formula & symmetry & theory & energy above the convex hull [meV/atom] & ρ [g cm⁻³] & ΔE$_f$ with SOC [eV atom⁻¹] \\
\hline
MoSb$_4$O$_{12}$ & No. 139 & r2SCAN+U & 72 & 6.02 & -1.555 \\